Computed values

r²SCAN run on Sr3PtSn2 (space group Pnma, #62) finished: electrons per atom (filled shells, Pt 5d) = 9.3, band centre from the Fermi level (filled shells, Pt 5d) = -2.98 eV, electrons per atom (filled shells, Sn 5s) = 1.7, band centre from the Fermi level (filled shells, Sn 5s) = -7.05 eV, electrons per atom (filled shells, Sn 5p) = 3.8, band centre from the Fermi level (filled shells, Sn 5p) = -1.53 eV
r²SCAN+U run on LaCuMgFeO6 (space group Pc) finished: electrons per atom (filled shells, Fe 3d) = 5.6, band centre from the valence band top (filled shells, Fe 3d) = -5.47 eV, electrons per atom (filled shells, O 2p) = 5.0, band centre from the valence band top (filled shells, O 2p) = -2.46 eV
r²SCAN+U+rVV10 run on C6H18N2O10Te2V2 (space group P2_1/c, #14) finished: electrons per atom (filled shells, C 2p) = 3.1, band centre from the valence band top (filled shells, C 2p) = -5.03 eV, electrons per atom (filled shells, O 2p) = 4.9, band centre from the valence band top (filled shells, O 2p) = -2.19 eV, electrons per atom (filled shells, Te 5s) = 1.4, band centre from the valence band top (filled shells, Te 5s) = -7.73 eV
r²SCAN run on La4Co3Al16 (space group P4/mmm, #123) finished: electrons per atom (filled shells, Al 3p) = 2.0, band centre from the Fermi level (filled shells, Al 3p) = -2.96 eV
r²SCAN run on Hf2ZrRu5B2 (space group P4/mbm, #127) finished: electrons per atom (filled shells, Hf 5d) = 2.8, band centre from the Fermi level (filled shells, Hf 5d) = -2.46 eV, electrons per atom (filled shells, Zr 4d) = 3.0, band centre from the Fermi level (filled shells, Zr 4d) = -2.43 eV, electrons per atom (filled shells, Ru 4d) = 7.3, band centre from the Fermi level (filled shells, Ru 4d) = -2.48 eV
r²SCAN+rVV10 run on PbY2Br2 (space group R-3m) finished: electrons per atom (filled shells, Pb 6s) = 1.4, band centre from the valence band top (filled shells, Pb 6s) = -8.71 eV, electrons per atom (filled shells, Pb 6p) = 3.3, band centre from the valence band top (filled shells, Pb 6p) = -1.63 eV, electrons per atom (filled shells, Y 4d) = 1.8, band centre from the valence band top (filled shells, Y 4d) = -2.73 eV
r²SCAN run on RbAl2F7 (space group P2/m, #10) finished: electrons per atom (filled shells, Rb 4p) = 6.0, band centre from the valence band top (filled shells, Rb 4p) = -6.61 eV, electrons per atom (filled shells, Al 3p) = 0.5, band centre from the valence band top (filled shells, Al 3p) = -3.68 eV, electrons per atom (filled shells, F 2p) = 5.7, band centre from the valence band top (filled shells, F 2p) = -2.05 eV
r²SCAN+rVV10 run on ordered Rb0.5Li0.5SbCl4 (space group P-1, #2) finished: electrons per atom (filled shells, Rb 4p) = 6.0, band centre from the valence band top (filled shells, Rb 4p) = -9.01 eV, electrons per atom (filled shells, Sb 5s) = 1.9, band centre from the valence band top (filled shells, Sb 5s) = -7.13 eV, electrons per atom (filled shells, Sb 5p) = 2.0, electrons per atom (filled shells, Cl 3p) = 5.5
r²SCAN run on Hf4SnSb7 (space group Pm) finished: electrons per atom (filled shells, Sb 5s) = 1.6, band centre from the Fermi level (filled shells, Sb 5s) = -9.63 eV, electrons per atom (filled shells, Sb 5p) = 3.4, band centre from the Fermi level (filled shells, Sb 5p) = -3.30 eV
r²SCAN run on ordered Sc2CTe0.5S0.5 (space group P-6m2, #187) finished: electrons per atom (filled shells, Sc 3d) = 1.7, band centre from the Fermi level (filled shells, Sc 3d) = -2.97 eV, electrons per atom (filled shells, C 2p) = 3.6, band centre from the Fermi level (filled shells, C 2p) = -2.13 eV, electrons per atom (filled shells, Te 5s) = 1.7, band centre from the Fermi level (filled shells, Te 5s) = -11.93 eV
r²SCAN+U run on BiNiO3 (space group P2_1/m, #11) finished: electrons per atom (filled shells, Bi 6s) = 1.5, band centre from the valence band top (filled shells, Bi 6s) = -8.93 eV, electrons per atom (filled shells, Bi 6p) = 1.2, band centre from the valence band top (filled shells, Bi 6p) = -4.49 eV, electrons per atom (filled shells, Ni 3d) = 8.2, band centre from the valence band top (filled shells, Ni 3d) = -2.93 eV
r²SCAN+rVV10 run on Bi7Sb5 (space group Cm, #8) finished: electrons per atom (filled shells, Sb 5p) = 3.3, band centre from the Fermi level (filled shells, Sb 5p) = -2.74 eV